In the lab, ZrO2 (Pbca) shows a bulk modulus of 290 GPa (OI). In the lab, ZrO2 (baddeleyite, P21/c) shows a shear modulus of 97 GPa. In the lab, ZrO2 (phase not stated) shows a Young's modulus of 200 GPa (ceramic, in tension), a Poisson's ratio of 0.31 (engineering ceramic) and a density of 5.827 g/cm³. With r2SCAN, we obtain for orthorhombic-I ZrO2 (Pbca) a shear modulus G of 112 GPa, a Young modulus of 288 GPa, a Poisson's ratio of 0.29, a ρ_calc of 6.04 g cm⁻³, an incompressibility K of 224 GPa and a universal anisotropy factor A_U of 0.12.
Calculations on Se on the Cd site (Se_Cd) in ordered Mg0.5Cd0.5Se (P-4m2) with HSE06 (remark: further charges may be stable) yield a (+/2+) CTL above the VBM of 0.32 eV, a (+/2+) CTL below the CBM of 2.17 eV, a (0/+) CTL above the VBM of 0.70 eV, a (0/+) CTL below the CBM of 1.80 eV, a (2−/0) CTL above the VBM of 2.05 eV and a (2−/0) CTL below the CBM of 0.45 eV.
With r²SCAN+rVV10, we obtain for CaRbBrCl2 (P4/mmm) a formation energy per atom of -2.47 eV/atom.
Calculations on PtRhP (Pcca) with r2SCAN yield a ratio of absorption cross-section to particle volume for a small sphere suspended in water at wavelengths of 400 to 700 nm of 18 μm²/μm³ and a ratio of absorption cross-section to particle volume for a small sphere suspended in water at wavelengths of 700 to 1350 nm of 5.5 μm²/μm³.
Calculations on Sr2SnSe3F2 (Pnma) with r2SCAN yield an EFG V_zz (F) of -0.84 ×10²¹ V/m² and a η_Q(F) of 0.06.
Calculations on PtRuMoV (Pmmm) with r2SCAN yield an energy width ΔE of the hyperbolic window of 0.00 eV and an avg. Im ε_inter for λ from 800 to 2500 nm of 40.
Calculations on negative charge carriers (e⁻) in β-WLa2O6 (P2_12_12_1) with r²SCAN + SOC (remark: The electrons are so heavy that they may hop rather than move in bands, which the calculation assumes) yield a thermoelectric power at 300 K and a carrier density of 1e+18 cm⁻³ of -708 uV/K, a thermoelectric power at 300 K and a carrier density of 1e+19 cm⁻³ of -510 uV/K, a thermoelectric power at 300 K and a carrier density of 1e+20 cm⁻³ of -311 uV/K and a thermoelectric power at 300 K and a carrier density of 1e+21 cm⁻³ of -104 uV/K.
With r²SCAN, of the electrons alone, at long wavelengths, we obtain for BiAsO2S (P21/c) an optical anisotropy Δn of 0.362 and a real part of the refractive index of 2.584.
With r2SCAN, we obtain for Ir3La2Si5 (Ibam) a d_NN(Ir–Si) of 2.41 Å and a d_NN(La–Si) of 3.04 Å.
Measurements on Na4P4O12·4H2O (P21/c) find a density of 2.36 g/cm³. With r2SCAN, we obtain for monoclinic Na4P4O12·4H2O (P21/c) a convex hull distance ΔE_hull of 32 meV atom⁻¹, an E_coh per atom of 4.45 eV/atom and a ρ_calc of 2.19 g cm⁻³.
With MACE-MPA-0 (machine-learned potential), we obtain for Ni3WV3Si5 (R3m) a frequency of the lowest Γ-point optical mode (negative values denote imaginary frequencies) of 65.98 cm⁻¹.
With r²SCAN+rVV10, we obtain for a-Ga0.42Si0.3W0.2In0.08O1.95 (remark: a learned potential made the glass; the cells have voids; this method failed its lab check; its conductivities tend to be low) an Allen–Feldman thermal conductivity κ_AF at T = 100 K of 0.328 W m⁻¹ K⁻¹, an Allen–Feldman thermal conductivity κ_AF at T = 150 K of 0.419 W m⁻¹ K⁻¹, an Allen–Feldman thermal conductivity κ_AF at T = 200 K of 0.477 W m⁻¹ K⁻¹, an Allen–Feldman thermal conductivity κ_AF at T = 250 K of 0.518 W m⁻¹ K⁻¹, an Allen–Feldman thermal conductivity κ_AF at T = 400 K of 0.589 W m⁻¹ K⁻¹ and an Allen–Feldman thermal conductivity κ_AF at T = 500 K of 0.614 W m⁻¹ K⁻¹.